First-principles data

cubic Mg1 O8 Ti4 (space group F-43m) was studied in r²SCAN+U, where its distance to the convex hull equals 80 meV/atom and its density equals 3.74 g cm⁻³.

rhombohedral Gd6 O12 Pu1 (space group R-3) was studied in r²SCAN shifted to the HSE06 gap, where its n(0) equals 2.06, its high-frequency relative permittivity equals 4.26, its index of refraction n for 589 nm light equals 2.12, its optical birefringence (λ → ∞) equals 0.049, its refractive-index anisotropy at 589 nm equals 0.054 and its ν_d equals 23.

trigonal Se2 Te4 Ti3 (space group P3m1) was studied in r²SCAN+rVV10, where its enthalpy of formation equals -0.99 eV atom⁻¹.

rhombohedral CsGeBr3 (space group R3m) was studied in r²SCAN+rVV10, where its ratio of bulk to shear moduli (K/G) equals 1.49, its P-wave velocity V_P equals 2.55 km/s, its transverse speed of sound equals 1.52 km/s, its average sound velocity equals 1.68 km/s, its θ_D equals 153 K and its κ_min equals 0.29 W/m-K.

Within r2SCAN, rhombohedral Co3 Ga2 V2 (space group R-3m) is found to have an EFG V_zz (V) of 6.20 ×10²¹ V/m², an asymmetry parameter η of the V EFG tensor of 0.00, a magnitude of e²qQ/h at the V site of 7.79 MHz, a highest nuclear quadrupole resonance frequency of vanadium of 1.67 MHz, an EFG V_zz (Ga) of -3.80 ×10²¹ V/m² and an asymmetry parameter η of the Ga EFG tensor of 0.00.

monoclinic Ag2 Br8 Ir1 Tl1 (space group P2/m) was studied in r²SCAN+rVV10, where its distance to the convex hull equals 1 meV/atom, its cohesive energy equals 2.81 eV atom⁻¹, its density equals 6.31 g cm⁻³ and its ΔH_f (incl. SOC) equals -0.460 eV atom⁻¹.

Within r2SCAN, the (110) orthorhombic Cu2 Ge1 Hg1 S2 Te2 surface (space group Fmm2) (d_slab = 8.7 Å) (remark: doubtful: the cells may differ in a second way, such as a distortion that only some of them made, so their differences needn't come from the stated change) is found to have an E_vac − E_VBM of 4.91 eV.

Within r²SCAN + spin-orbit coupling, tetragonal Ce1 I1 N1 (space group P4/nmm) is found to have a spin-orbit-induced spin splitting in the valence band of 0.00 meV, a linear spin-splitting coefficient for holes of 0.00 eV Å, a conduction band spin-splitting energy of 0.00 meV and a conduction-band spin-splitting constant α of 0.00 eV Å.

Li_i in rhombohedral lithium hexafluoroarsenate (space group R-3) (in the growth environment that most promotes this defect) was studied in r²SCAN with HSE06 band edges (remark: further charges may be stable), where its formation energy with the Fermi level at midgap equals -0.27 eV.

Within r2SCAN, the (010) orthorhombic As1 Sc1 Te1 surface (space group Pnma) (d_slab = 7.8 Å) is found to have a calculated bandgap of 0.49 eV.

rhombohedral Ge3 P1 S4 Sc8 (space group R-3m) was studied in r2SCAN (remark: metallic, and in good metals electrons carry most of the heat), where its ratio of bulk to shear moduli (K/G) equals 1.49, its P-wave velocity V_P equals 6.52 km/s, its transverse speed of sound equals 3.88 km/s, its average sound velocity equals 4.29 km/s, its θ_D equals 477 K and its κ_min equals 1.1 W/m-K.

Neutral V_Rb in orthorhombic O23 Rb6 Si10 (space group Amm2) (4d site (0, 0.12, 0.64), under Rb-rich conditions) was studied in r2SCAN, where its defect formation energy equals 5.12 eV.

orthorhombic Cs2 Ge1 Te4 (space group Pnma) was studied in r²SCAN+rVV10 shifted to the HSE06 gap, where its n(0) equals 2.98, its high-frequency relative permittivity equals 8.89, its index of refraction n for 589 nm light equals 3.15, its optical birefringence (λ → ∞) equals 0.357, its refractive-index anisotropy at 589 nm equals 0.258 and its optical absorption edge at 1 μm⁻¹ (direct transitions only) equals 1.05 eV.

the (001) tetragonal Ag5 O4 P1 Te1 surface (space group P4/nmm) (Te-terminated, with 4 Ag beneath, from the bulk band edges) was studied in HSE06, where its surface electron affinity equals 4.17 eV.

Dy_Mg in T2-MgAl2C2 (in the growth environment that most promotes this defect) was studied in r²SCAN with HSE06 band edges (remark: further charges may be stable), where its E_f(q = +1, E_F = E_VBM) equals -0.61 eV.

orthorhombic Au5 Pd1 Zn4 (space group Cmmm) was studied in r2SCAN, where its density equals 14.35 g cm⁻³, its average nearest-neighbor distance equals 2.682 Å, its a equals 4.236 Å, its lattice parameter b equals 17.42 Å, its lattice parameter c equals 4.243 Å and its mean distance d_avg of the 12 nearest atoms from the Zn site equals 2.792 Å.

tetragonal In4 Pd1 Pt3 Sr2 (space group P-4m2) was studied in r2SCAN, where its worst-axis resistivity scaling figure of merit ρ_0 × λ equals 31.9 ×10⁻¹⁶ Ω m².

Within r²SCAN+rVV10 with HSE06 band edges, Zr on Pr's site in PrErH2Cl4 (space group P-6m2) is found to have a number of unpaired non-4f electrons (q = +1) of 0.00 and a number of unpaired non-4f electrons (q = 0) of 1.

the (110) tetragonal Hg1 Te2 Zn1 surface (space group I-42d) was studied in r²SCAN+rVV10, where its surface energy γ equals 0.34 J/m².

Within vdW-DF-C09, ScCo2Sn (space group Fm-3m) is found to have a net magnetic moment μ of 0.24 Bohr magnetons per atom. Measurements on it find a saturation moment per atom of 0.255 μB (at 4.2 or 5 K).

MnPd4Al (space group Cmmm) was studied in r2SCAN, where its V/N equals 14.6 Å3/atom.

Within HSE06 + spin-orbit coupling, electrons as charge carriers in monoclinic Bi2 O10 Te2 W1 (space group C2/c) is found to have a S at carrier concentration 1e+18 cm⁻³ and T = 300 K of -583 uV/K, a S at carrier concentration 1e+19 cm⁻³ and T = 300 K of -386 uV/K and a S at carrier concentration 1e+20 cm⁻³ and T = 300 K of -197 uV/K.

cubic strontium nickel molybdate (space group Fm-3m) was studied in r²SCAN+U shifted to the HSE06 gap, where its optical absorption edge at 10 μm⁻¹ (direct transitions only) equals 3.83 eV, its direct-transition absorption coefficient α(589 nm) equals 0.00 per μm and its η_max of an ideal 0.5 μm thick solar cell (direct transitions only) equals 0.5 %.

Within HSE06 + spin-orbit coupling, electrons in Li6UO6 (space group R-3m) (remark: The electrons are so heavy that they may hop rather than move in bands, which the calculation assumes) is found to have a S at carrier concentration 1e+18 cm⁻³ and T = 600 K of -814 uV/K, a S at carrier concentration 1e+19 cm⁻³ and T = 600 K of -615 uV/K, a S at carrier concentration 1e+20 cm⁻³ and T = 600 K of -416 uV/K and a S at carrier concentration 1e+21 cm⁻³ and T = 600 K of -212 uV/K.

Within HSE06, V_Bi in tetragonal bismuth oxychloride (remark: further charges may be stable) is found to have a trap level E_t − E_v (3-/+) of 1.23 eV and a trap depth E_c − E_t (3-/+) of 2.35 eV.

Within r2SCAN, Tl_In in tetragonal Cu1 In2 Mn1 S4 (space group I-42m) (substitution level 1/8) (remark: doubtful: the cells may differ in a second way, such as a distortion that only some of them made, so their differences needn't come from the stated change) is found to have an energy of substitution of -0.49 eV.

Within r²SCAN+rVV10, X1 oxyorthosilicate-type La2SiO5(−101) covered by Cu(001) (remark: this method failed a lab check: a work of adhesion's change between two substrates) is found to have a separation work of 1.02 J/m², an effective work of adhesion min(W_sep, 2γ_metal) of 1.02 J/m² and a contact angle (CA) of 120 °.

Within r2SCAN, rhombohedral Hg4 Mg1 Se1 Te4 (space group R3m) is found to have a lowest zone-center optical phonon frequency (negative if imaginary) of 16.29 cm⁻¹.

La3RhGa (space group C2/m) was studied in r2SCAN, where its La–Rh nearest-neighbor distance equals 2.79 Å and its shortest Ga–Ga distance equals 2.94 Å.

Within SG4, orthorhombic Ag1 Au1 Br6 Li8 (space group Immm) (remark: doubtful: it includes the strain energy of another functional's geometry) is found to have an enthalpy of formation of -1.11 eV atom⁻¹.

rhombohedral Bi3 S6 Sc1 (space group R-3) was studied in MS-B86bl, where its enthalpy of formation equals -0.63 eV atom⁻¹.

Neutral V_Y in cubic Gd3 O6 Y1 (space group Ia-3) (in the yttrium-rich limit) was studied in r2SCAN, where its defect formation energy equals 14.19 eV.